First-principles data

| crystal | symmetry | functional | remark | result |
|---|---|---|---|---|
| Ag2CuPtO4 | P2/m | r2SCAN | - | highest magnetic moment on any atom 0.53 μB; J_s 0.00 T; magnetic energy difference ΔE = E_other − E_FM (lowest-energy other order) -85 meV per magnetic atom |
| BaFeAlSe4 | P1 | r2SCAN+rVV10 | - | highest magnetic moment on any atom 3.49 μB; J_s 0.00 T |
| K8Ni2Mo3O16 | P1 | r2SCAN+U | the magnetic order is undecided | highest magnetic moment on any atom 0.83 μB; J_s 0.04 T; magnetic energy difference ΔE = E_other − E_FM (lowest-energy other order) 0.0 meV per magnetic atom |
| Bi2FeAlO6 | C2/m | PBEsol | - | highest magnetic moment on any atom 3.39 μB; J_s 0.00 T; magnetic energy difference ΔE = E_other − E_FM (lowest-energy other order) -270 meV per magnetic atom |
| Li2NiFeO4 | P2_1 | r2SCAN | - | highest magnetic moment on any atom 3.49 μB; J_s 0.00 T; magnetic energy difference ΔE = E_other − E_FM (lowest-energy other order) -284 meV per magnetic atom |
| cesium chromium tribromide | C2/c | r2SCAN+rVV10 | - | highest magnetic moment on any atom 3.51 μB; J_s 0.00 T; magnetic energy difference ΔE = E_other − E_FM (lowest-energy other order) -36 meV per magnetic atom |
| NaFePdF6 | R3 | r2SCAN+U | - | highest magnetic moment on any atom 4.06 μB; J_s 0.00 T; magnetic energy difference ΔE = E_other − E_FM (lowest-energy other order) -42 meV per magnetic atom |
| K2NiPdF6 | P4/mmm | r2SCAN+U | - | highest magnetic moment on any atom 1.70 μB; J_s 0.00 T |